Ca3BiAs in Pmmn | r2SCAN+rVV10 | mean on site force constant (Ca): 66 N/m | mean on site force constant (Bi): 72 N/m | mean on site force constant (As): 91 N/m
Sr2CaPd4Bi3 in P-4m2 | r2SCAN+rVV10 | nearest neighbours (Pd–Bi): 2.67 Å | nearest neighbours (Ca–Pd): 2.84 Å | nearest neighbours (Sr–Pd): 3.47 Å
LiGaS$_{2}$ in Pna2$_{1}$ | r2SCAN with independent particles and HSE06's gap | Abbe number: 21.4 | spread of the onset of absorption between polarisations: 0.18 eV | electronic permittivity by independent particles: 4.62 | limiting solar efficiency of a film 500 nm thick: 0.0 % | absorption coefficient at 589 nm: 0.00 per μm
body-centered cubic Mo(100)/cubic ZrN(100) interface | r2SCAN+rVV10 | work of separation: 5.62 J/m² | shortest distance across: 2.15 Å | contact potential: 1.71 eV
chalcopyrite ZnSiAs2 in I-42d | DFT-r2SCAN | volume: 21 Å³/atom
NbWSe$_{2}$Te$_{2}$ in P$\bar{6}$m2 | DFT-r2SCAN | density of states within about 0.2 eV of the Fermi level: 0.684 states/eV per atom
Ga$_{2}$O$_{3}$(10$\bar{1}$0) slab in P6$_{1}$ | DFT-r2SCAN | surface energy: 1.2 J/m2
Nb$_{2}$CAs MAX phase | r2SCAN+D4 (remark: the same as without the splitting, since it is a metal in r²SCAN+D4) | highest phonon at Γ with LO-TO splitting: 604 cm⁻¹
Sc$_{5}$TiZn$_{6}$ in Cmmm | DFT-r2SCAN | states at the Fermi level per eV per atom of its element (Sc 3d): 1.02 | states at the Fermi level per eV per atom of its element (Ti 3d): 0.88 | states at the Fermi level per eV per atom of its element (Zn 3d): 0.016
Sr$_{6}$Co$_{5}$O$_{15}$ in C2 | r2SCAN+U (remark: without LO-TO splitting) | highest zone-center phonon frequency: 671 cm-1
ZrNbCr$_{4}$ in F$\bar{4}$3m | DFT-r2SCAN | shear modulus: 72.1 GPa | Young's modulus: 195 GPa | Poisson ratio: 0.35 | density: 7.57 g/cm³ | hydrostatic bulk modulus: 216 GPa | universal anisotropy index: 0.07
In$_{3}$PO$_{4}$ in P6$_{3}$, S incorporated on the O sublattice (S$_{O}$), growth environment in which the defect forms most readily, lattice site 2b (1/3, 2/3, 0.19) | r2SCAN with HSE06 band edges (remark: further charges may be stable) | formation energy with Fermi level at valence band top (charge 0): 1.16 eV | formation energy with Fermi level at valence band top (charge -1): 2.31 eV | formation energy with Fermi level at valence band top (charge -2): 3.33 eV
film of tetragonal SnO$_{2}$(100) on orthorhombic ScAlN$_{2}$(010) [wurtzite (10-10)] | r2SCAN+rVV10 with HSE06 band edges | valence offset (film less substrate): -1.47 eV | conduction offset (film less substrate): -2.83 eV
Pm-3m ThTe(111) on P63/mmc CaIn2P2(0001) | r2SCAN+rVV10 (remark: this method failed a lab check: work of separation) | work of separation: 2.22 J/m²
Mg3Ir3Si8 in F-43m | DFT-r2SCAN | unscreened plasma energy of free electrons: 2.16 eV | sunlight absorbed by an opaque piece: 53 % | daylight through a 10 nm film: 32 % | mean interband ε2 from 800 to 2500 nm: 17
Mg$_{5}$CdS$_{6}$ in C2/m, electrons | HSE06+SOC | highest power factor over relaxation time (300 K): 7.6 ×10¹⁰ W/(m K² s) | highest power factor over relaxation time (600 K): 21 ×10¹⁰ W/(m K² s) | highest power factor over relaxation time (900 K): 35 ×10¹⁰ W/(m K² s)